r²SCAN+D3(BJ) run on Mo3S3Se2Te (space group P3m1) finished: conventional cell volume = 178.6 Å³, number of atoms in the cell = 9
PET-OMAD-S (machine-learned potential) run on intermetallic CuAl3 (space group C2/m) finished: unit cell volume = 117.7 Å³, number of atoms in the cell = 8